DFT results

formula & symmetry & method & nearest-neighbour bond length d(In–Sb) [angstrom] & nearest-neighbour bond length d(Ba–In) [angstrom] \\
\hline
trigonal BaInSb & P3m1 & r2SCAN+rVV10 & 2.99 & 3.46 \\